Crystal	Symmetry	Method	Remark	Result
PbHfO$_4$	P2$_1$2$_1$2, no. 18	DFT-r2SCAN	-	volume of the unit cell (12 atoms) 154.4 Å³
Mo$_2$NiCuAl$_4$	Amm2, no. 38	EAM (force field)	doubtful: it relaxed to a cell whose proportions differ from the given one's by over 8%	volume of the unit cell 247.5 Å³; number of formula units Z 2
Na$_3$CuMo$_2$O$_8$	C2/m, no. 12	DFT-r2SCAN	-	volume of the unit cell (Z = 2) 368.2 Å³
CaV$_2$O$_6$	Fm-3m, no. 225	SevenNet-0 (machine-learned potential)	-	volume of the unit cell 424.9 Å³; number of formula units Z 4
Y$_2$Ni$_4$Ga$_3$Sn	P-4m2, no. 115	DFT-r2SCAN	-	volume of the unit cell 167.3 Å³; number of atoms in the cell 10
ZrTa$_7$	P4/mmm, no. 123	DFT-r2SCAN	-	volume of the unit cell (8 atoms) 148.5 Å³; volume per atom 18.57 Å³
hexagonal TaSi$_2$	-	PET-OMAD-S (machine-learned potential)	-	volume of the unit cell (9 atoms) 128.8 Å³
In$_4$Sb$_3$As	P-43m, no. 215	CHGNet 0.3.0 (machine-learned potential)	-	volume of the unit cell (8 atoms) 277.0 Å³
Be$_{15}$CrO$_{16}$	Cm, no. 8	DFT-r2SCAN	-	volume of the unit cell (Z = 2) 460.2 Å³
stannite Cu2HgSnSe4	I-42m	vdW-DF-C09	-	volume of the unit cell (16 atoms) 393.0 Å³
Co$_4$Ni$_3$Pd	P2/m, no. 10	EAM (force field)	-	volume of the unit cell (Z = 1) 93.02 Å³; volume per atom 11.63 Å³
Ti$_4$NbSbO$_{13}$	P2/m, no. 10	r²SCAN+U	-	volume of the unit cell (38 atoms) 485.6 Å³; volume per atom 12.78 Å³
Ti$_2$S$_3$Se	P3m1, no. 156	GFN1-xTB (tight binding)	doubtful: it relaxed to a cell whose proportions differ from the given one's by over 8%	volume of the unit cell 105.3 Å³; number of atoms in the cell 6
MgScPtCu	F-43m, no. 216	DFT-HSE06	-	volume of the unit cell 265.0 Å³; number of atoms in the cell 16
Hf$_3$O$_2$Se$_2$S$_2$	P-3m1, no. 164	r²SCAN+rVV10	-	volume of the unit cell 174.8 Å³; number of formula units Z 1
ZnCdHg$_2$S$_4$	I-4, no. 82	PET-MAD-S 1.6 (machine-learned potential)	-	volume of the unit cell (16 atoms) 386.2 Å³
NaAg$_7$O$_4$	R-3m, no. 166	DFT-r2SCAN	-	volume of the unit cell (hexagonal axes, 36 atoms) 648.3 Å³
MgOsO$_3$	R-3, no. 148	SevenNet-l3i5 (machine-learned potential)	doubtful: it relaxed to a cell whose proportions differ from the given one's by over 8%	volume of the unit cell (hexagonal axes) 330.9 Å³; number of atoms in the cell 30
Nb$_4$HgC$_2$As	P-6m2, no. 187	DFT-r2SCAN	-	volume of the unit cell (Z = 1) 120.8 Å³; volume per atom 15.10 Å³
Sc$_{16}$Ge$_{11}$Bi	P-4, no. 81	DFT-r2SCAN	-	volume of the unit cell (Z = 1) 574.3 Å³
TiMoAl$_4$	Amm2, no. 38	PET-MAD-S 1.6 (machine-learned potential)	-	volume of the unit cell (12 atoms) 183.1 Å³
PbGeO$_4$	P-42$_1$m, no. 113	PET-OMAD-S (machine-learned potential)	-	volume of the unit cell (12 atoms) 139.9 Å³
Mg$_3$Cu$_2$In	P4/mmm, no. 123	OFR2	-	volume of the unit cell (6 atoms) 103.2 Å³; volume per atom 17.19 Å³
CsSnI$_2$Br	Pmmm, no. 47	optB88-vdW	-	volume of the unit cell 224.7 Å³; number of formula units Z 1
Na2Zn3(SeO3)4	C2/c	DFT-PBE	-	volume of the unit cell 1289 Å³; number of atoms in the cell 84
BaAgI$_2$Br	C2, no. 5	DFT-r2SCAN	-	volume of the unit cell (Z = 4) 787.5 Å³
MnCrF$_4$	C2/m, no. 12	DFT-r2SCAN	-	volume of the unit cell 155.3 Å³; number of formula units Z 2
Ba$_4$MgZn$_3$Ge$_4$	I-42m, no. 121	DFT-HSE06	-	volume of the unit cell 653.1 Å³; number of formula units Z 2
anti-CdCl2-type Y$_2$C	-	DFT-r2SCAN	-	volume of the unit cell (hexagonal axes, Z = 3) 208.4 Å³; volume per atom 23.16 Å³
Zr$_3$Tc$_2$Pd	P-3m1, no. 164	DFT-r2SCAN	-	volume of the unit cell 107.2 Å³; number of formula units Z 1
MgLaCo$_2$Sb$_2$	P-3m1, no. 164	DFT-PBEsol	-	volume of the unit cell (6 atoms) 116.3 Å³; volume per atom 19.39 Å³
CuGaS$_2$	Amm2, no. 38	WC	-	volume of the unit cell (32 atoms) 599.6 Å³